compound, space group, functional, result
SrInGa, C2/m, r2SCAN meta-GGA, optical absorption per unit volume of a small spherical particle in water between 400 and 700 nm 11 μm²/μm³; optical absorption per unit volume of a small spherical particle in water between 700 and 1350 nm 3.9 μm²/μm³
TmMnO3, P63cm, r²SCAN+U, total magnetization excluding 4f moments 1.33 μB per formula unit; magnetisation excluding the 4f contribution 0.26 T
triclinic BiFeO(AsO4), "P-1, triclinic", r²SCAN+U, shear elastic modulus 33.1 GPa; Young's modulus of elasticity 85.5 GPa; Poisson's ratio ν 0.29; density ρ 6.43 g/cc; B 64.9 GPa; elastic anisotropy (universal index) 1.7
tetragonal RbTiF4, "P4/mbm, tetragonal", r²SCAN+U, energy above the convex hull 15 meV/atom; density ρ 3.60 g/cc